SrLaBi [P4/nmm] was studied in r2SCAN+rVV10, where its V_zz(Sr) equals -1.26 ×10²¹ V/m², its quadrupole asymmetry parameter for strontium equals 0.00, its absolute value of the nuclear quadrupole coupling constant of strontium equals 9.29 MHz, its highest-frequency Sr NQR line equals 1.55 MHz, its V_zz(La) equals -14.0 ×10²¹ V/m² and its quadrupole asymmetry parameter for lanthanum equals 0.00.
Hf2ON2 [Cc] was studied in DFT-HSE06, where its computed band-gap energy equals 3.6 eV.
TiPdAg2 [P4mm, no. 99] was studied in DFT-r2SCAN, where its 3d-projected local density of states at the Fermi level per eV per titanium atom equals 1.33, its 4d-projected local density of states at the Fermi level per eV per palladium atom equals 0.27 and its 4d-projected local density of states at the Fermi level per eV per silver atom equals 0.052.
Within r2SCAN with HSE06 band edges, the V_Zn defect in stannite-type CuZn2GaS4 (remark: further charges may be stable) is found to have a 0–0 transition energy for electron capture starting from charge state -1 of 1.72 eV.
Hf3NiN [Cmcm] was studied in Eliashberg theory (on r2SCAN's linear response, with PBEsol's spin-orbit correction), where its linear specific heat coefficient γ_el (r2SCAN, incl. any SOC correction) equals 6.20 mJ/(mol K²), its T_c (anisotropic Eliashberg, r2SCAN, any SOC correction included) equals 0.0 K, its λ equals 0.30, its superconducting critical temperature T_c from the isotropic Eliashberg equations equals 0.0 K, its λ × mean-squared phonon energy from r2SCAN (SOC correction included, if any) equals 180 meV² and its logarithmic average phonon frequency ω_log in r2SCAN, including any spin-orbit correction equals 17.5 meV.
Bi(0001) on LiAlO2(100) (γ-LiAlO2 structure) was studied in r2SCAN+rVV10 with HSE06 band edges, where its electron barrier height equals 2.84 eV.
Within DFT-r2SCAN, the (010) PbTi3O7 surface [P2_1/m, no. 11] is found to have a surface energy per unit area of 0.8 J/m2.
Within DFT-r2SCAN, amorphous Si42Al29Ta29 oxynitride with 29% N (remark: a learned potential made the glass) is found to have an E_form of -2.348 eV atom⁻¹.
Within DFT-r2SCAN, Sr2NiCuP2 [P-6m2] is found to have a lattice parameter along the a axis of 3.991 Å, a c of 8.810 Å, a D_calc of 4.912 g cm⁻³ and an average nearest-neighbor distance of 2.592 Å.
Within DFT-r2SCAN, the 155Gd Mössbauer spectrum of K3GdTe2O9 [P63/mmc] is found to have a Gd isomer shift relative to the SmPd3 source of 0.55 mm/s, a Gd quadrupole coupling constant of 0.66 mm/s, a V_zz(Gd) of 1.49 ×10²¹ V/m² and a quadrupole asymmetry parameter for gadolinium of 0.00.
Within r2SCAN+rVV10, SrGa2Te2Se2 [Cccm, no. 66] (at 300 K) is found to have a third-order force as a percentage of the second-order force for classical thermal displacements of 19, a 100 × τ_4ph⁻¹/τ_total⁻¹ for heat-carrying modes of 9 and a coherence contribution to lattice thermal conductivity in percent of 7.
Within DFT-HSE06, Al4P3Sb [Amm2, no. 38] (+2% uniaxial strain along [100]) is found to have a computed band-gap energy of 1.2 eV.
Within DFT-r2SCAN, CaPtIn3 [Pnma, no. 62] is found to have a formation energy from the elements of -0.6 eV atom⁻¹.
Al5C3N [P6_3/mmc, no. 194] was studied in DFT-r2SCAN, where its computed minimum vertical gap between the valence and conduction bands equals 2.56 eV.
Ac2Ge2O7 [Fd-3m, no. 227] (carriers: holes) was studied in HSE06 with spin-orbit coupling where it matters, averaged at 300 K, where its ⟨m_h*⟩ (HSE06) equals 0.99 mₑ.
The Sb_La defect in LaSbO4 [P2_1/c, no. 14] was studied in DD-RSH-CAM (remark: further charges may be stable), where its ε(0/2+) − E_v equals 3.12 eV and its E_c − ε(0/2+) equals 3.43 eV.
Within DFT-r2SCAN, Sr3Cu2RhO9 [P-3m1, no. 164] is found to have a magnetic moment per atom of 0.0 μB/atom.
Within r2SCAN+rVV10 with HSE06 band edges, interstitial H in Sr3Te2S [I4/mmm] (in the growth that favours it most) is found to have a formation energy with the Fermi level at midgap of 1.64 eV.
Within DFT-r2SCAN, ScHfFeIr [F-43m, no. 216] is found to have a Fe spin moment magnitude (with SOC) of 1.27 μB.
Within DFT-r2SCAN, K2SrIn7 [Cmcm, no. 63] is found to have a 4d-projected local density of states at the Fermi level per eV per strontium atom of 0.24, a 5s-projected local density of states at the Fermi level per eV per indium atom of 0.030 and a 5p-projected local density of states at the Fermi level per eV per indium atom of 0.26.
Within r2SCAN+rVV10, the (010) LiGaBr4 surface [P2_1/c, no. 14] (top layer 2 Br (out of GaBr3), then GaBr (out of GaBr3), Br, Li, Li, Br and GaBr3) is found to have a surface energy per unit area of 0.1 J/m2.
Within DFT-r2SCAN, the (001) surface of Ag3Hf2F14 [C2/m] is found to have a surface energy per unit area of 0.4 J/m2.
Within DFT-r2SCAN, Co2RhTe6 [C2/m, no. 12] is found to have an average volume per atom of 23 A^3/atom.
Within r2SCAN+U shifted to the HSE06 gap, xanthiosite (Ni3(AsO4)2) [P2_1/c, no. 14] is found to have a static refractive index n(0) of 1.91, a clamped-ion dielectric permittivity ε(∞) of 3.65, an index of refraction n for 589 nm light of 1.95, a birefringence in the long-wavelength limit of 0.056, a Δn(589 nm) of 0.058 and a constringence of 37.
Within DFT-r2SCAN, ScHf3N4 [Cmmm, no. 65] is found to have a compression modulus of 264 GPa.
Within PBEsol with spin–orbit coupling, Pt5PbSi [P4/mmm, no. 123] is found to have an ω_p (E ∥ a) of 2.1 eV and a Drude plasma energy ħω_p in the c direction of 2.7 eV.
Within DFT-r2SCAN, Pt2NiGe [Fmmm, no. 69] is found to have a ρλ along the worst axis of 53.6 ×10⁻¹⁶ Ω m².
Within r2SCAN+U, LiCrSnCl6 [P-31c, no. 163] is found to have a hole effective mass in the ab plane of 0.64 mₑ and a hole effective mass along c of 0.61 mₑ.
Tl2Cu2CrSe4 [C2/m, no. 12] was studied in DFT-r2SCAN, where its NN Cu–Se separation equals 2.41 Å, its NN Cr–Se separation equals 2.59 Å and its NN Tl–Se separation equals 3.31 Å.
the (110) Ag2PdSnF8 surface [P-1, no. 2] (7.5 Å film) was studied in DFT-HSE06, where its computed minimum direct energy gap equals 3.117 eV.
Nb4GaC3 [P6_3/mmc, no. 194] was studied in DFT-r2SCAN, where its interband imaginary permittivity ε″ at 3 eV equals 17 and its interband imaginary permittivity ε″ at 5 eV equals 11.
a film of fcc Co(110) on Pb3O4(100) was studied in r2SCAN+rVV10 (remark: this method failed a lab check: work of separation), where its work of separation W_sep equals 2.43 J/m2.